{"compound": "Na2PdSn", "space_group": "F-43m", "method": "r2SCAN meta-GGA", "second-highest principal plasma energy divided by the highest": 1, "integrated solar absorptance A_sol of an optically flat surface [%]": 31, "T_vis (daylight, 10 nm thick film) [%]": 73, "plasmonic quality factor −ε_1/ε_2 at 633 nm": 2.45, "reflectivity R(λ = 633 nm) [%]": 76, "polarization contrast in reflectance at 633 nm [points]": 0}
{"compound": "Nb4N5", "space_group": "I4/m", "method": "r2SCAN meta-GGA", "second-highest principal plasma energy divided by the highest": 0.38, "integrated solar absorptance A_sol of an optically flat surface [%]": 39, "T_vis (daylight, 10 nm thick film) [%]": 27, "plasmonic quality factor −ε_1/ε_2 at 633 nm": 0.26, "reflectivity R(λ = 633 nm) [%]": 66, "polarization contrast in reflectance at 633 nm [points]": 3}
{"compound": "Cd2Sn2SbAs3", "space_group": "C2", "method": "r2SCAN+rVV10", "remark": "only rough, in a semimetal", "second-highest principal plasma energy divided by the highest": 0.80}
{"compound": "Y4CuGa12", "space_group": "Im-3m", "method": "r2SCAN meta-GGA", "second-highest principal plasma energy divided by the highest": 1, "integrated solar absorptance A_sol of an optically flat surface [%]": 29, "T_vis (daylight, 10 nm thick film) [%]": 13, "plasmonic quality factor −ε_1/ε_2 at 633 nm": 0.48, "reflectivity R(λ = 633 nm) [%]": 71, "polarization contrast in reflectance at 633 nm [points]": 0}